Calculations on BaSc2Bi2 (space group I4/mmm) with r2SCAN+rVV10 (remark: metallic, and in good metals electrons carry most of the heat) yield a ratio of bulk modulus to shear modulus of 2.13, a longitudinal sound velocity of 3.15 km/s, a shear wave velocity of 1.69 km/s, an average sound velocity of 1.89 km/s, a TD of 176 K and a glass limit of κ_lat of 0.36 W/(m·K).
Calculations on KCoO2 (space group I-42d) with r2SCAN+U yield a maximum sphere-projected spin moment of 2.74 μB, an average spin splitting in the highest 1 eV of occupied states of 0.014 eV, an average spin splitting in the lowest 1 eV of unoccupied states of 0.003 eV and a stabilization energy of the best altermagnetic state over the best competing magnetic state of 62 meV per magnetic atom.
Calculations on InGa3AsBi3 (space group Amm2) with PBEsol yield a mean atomic volume of 30.7 Å³/atom.
Calculations on the Sr-Ni-Zn compound Sr3Ni4Zn4 (space group I-43m) with r²SCAN yield a density of states at the Fermi level of 0.79 per eV per atom.
Calculations on the Sc-Zn compound Sc2Zn3 (space group Cmcm) with r²SCAN yield a bulk elastic modulus of 82 GPa.
With HSE06+D3(BJ), we obtain for tin molybdenum sulfide (SnMoS4) (space group R3m) a calculated E_gap of 0.53 eV.
Calculations on the Ba-Au-Cd compound BaAuCd3 (space group I4mm) with r²SCAN yield a minimum optical phonon frequency ω_min at the Γ point (imaginary modes negative) of 45.69 1/cm.
Calculations on the Ca-Ni-Al compound CaNiAl9 (space group P6_3/mmc) with r²SCAN yield a G-modulus of 40.0 GPa, a Young's modulus of 103 GPa, a Poisson's coefficient ν of 0.29, a crystal density of 2.93 g/cc, an incompressibility K of 78.8 GPa and a universal anisotropy index (5G_V/GR + KV/KR − 6) of 0.46.
Calculations on silver rhodium selenide (AgRhSe2) (space group R-3m) with PBEsol yield a mean density of states in a window of roughly ±0.2 eV centred on EF of 0.384 states/eV per atom and a mean carrier speed at the Fermi energy of 3.032 10⁵ m/s.
Calculations on the Fe-Rh-Zn compound Fe2Rh9Zn (space group P4/mmm) with r²SCAN yield an average Bader volume of Fe of 9.8 Å³, an average Bader volume of Rh of 14.7 Å³ and an average Bader volume of Zn of 10.3 Å³.
With r²SCAN, we obtain for Ba6RhAu2 (space group P21/c) a mean atomic volume of 43.5 Å³/atom.
With HSE06, we obtain for In2AlSbSe6 (space group C2/c) a calculated direct band gap of 1.91 eV, a calculated Eg^SOC of 1.82 eV and a calculated lowest direct bandgap including spin-orbit interaction of 1.87 eV.
With r²SCAN, we obtain for Ru incorporated on the Si site in amorphous Si40N40O20 (at.%) (averaged over sites, EF − Ev = 0, reservoirs hcp Ru and elemental Si) (remark: the same calculation in HSE06 failed its lab check in oxides; a learned potential made the glass) a defect formation energy (q = +2) of 5.96 eV, a defect formation energy (q = +1) of 5.33 eV, a defect formation energy (q = 0) of 5.87 eV, a defect formation energy (q = -1) of 7.46 eV and a defect formation energy (q = -2) of 10.50 eV.
Calculations on the (210) surface of YNiGa (space group Pnma) (no spin) with r2SCAN+rVV10 yield an electron work function of 3.52 eV.
Calculations on Ti2Pt2GeSn (space group R3m) with rSCAN yield a heat of formation of -0.93 eV atom⁻¹.
Calculations on ScZrFe2Ge2C (space group Cm) with r²SCAN (remark: metallic, and in good metals electrons carry most of the heat) yield a ratio of bulk modulus to shear modulus of 1.74, a longitudinal sound velocity of 6.11 km/s, a shear wave velocity of 3.48 km/s, an average sound velocity of 3.87 km/s, a TD of 470 K and a glass limit of κ_lat of 1.2 W/(m·K).
With r2SCAN + spin-orbit coupling, we obtain for hole carriers in CdC2H3PO3·H2O (space group Pmn2_1) a peak thermoelectric power factor per relaxation time at 300 K of 5.8 ×10¹⁰ W/(m K² s), a peak thermoelectric power factor per relaxation time at 600 K of 15 ×10¹⁰ W/(m K² s) and a peak thermoelectric power factor per relaxation time at 900 K of 20 ×10¹⁰ W/(m K² s).
Calculations on InAlAsSb (space group P222_1) with LDA yield a heat of formation of -0.22 eV atom⁻¹.
Calculations on strontium gallium oxide (SrGa12O19) (space group P6_3mc) with r²SCAN yield an average Bader volume of Sr of 16.6 Å³, an average Bader volume of Ga of 7.3 Å³ and an average Bader volume of O of 12.0 Å³.
With HISS, we obtain for ordered RuAs1.5P0.5 (space group Pm) (remark: doubtful: the k-points may have missed a band edge, or a crossing of bands) a calculated maximum bandgap in the neighbourhood of the Fermi energy of 1.201 eV and a calculated gap between the highest occupied and lowest unoccupied levels of 1.201 eV.
With PBEsol, we obtain for V3BO (space group Cmcm) a G-modulus of 154 GPa and a Young's modulus of 388 GPa.
Calculations on barium ruthenium hydride (Ba2RuH6) (space group Fm-3m) with r²SCAN yield a ratio of bulk modulus to shear modulus of 1.97, a longitudinal sound velocity of 3.90 km/s, a shear wave velocity of 2.15 km/s, an average sound velocity of 2.39 km/s, a TD of 293 K and a glass limit of κ_lat of 0.77 W/(m·K).
With r²SCAN, we obtain for barium yttrium iridium oxide (Ba2YIrO6) (space group Fm-3m) an ε2^inter(0.5 eV) of 1.9, an ε2^inter(0.75 eV) of 0.31, an ε2^inter(1 eV) of 0.05, an ε2^inter(1.25 eV) of 0.00, an ε2^inter(1.5 eV) of 0.00 and an ε2^inter(2 eV) of 0.45.
With r²SCAN, we obtain for CaMg3O4 (space group Pm-3m) a r2SCAN phonon thermal conductivity in the a direction at 300 K from Boltzmann transport theory of 13.44 W/(m·K), a r2SCAN lattice thermal conductivity κL in the b direction at 300 K from the phonon Boltzmann equation of 13.44 W/(m·K), a κL,c(300 K) from DFT (r2SCAN) + phonon BTE of 13.44 W/(m·K), a phonon MFP at 50% of cumulative κL at 300 K from the Boltzmann transport equation with r2SCAN of 63.3 nm, a κL (avg., isotopically pure, 300 K, r2SCAN-BTE) of 13.56 W/(m·K) and a Γ_4ph/Γ_total of heat-carrying phonons at 300 K (r2SCAN, BTE) of 14.0 %.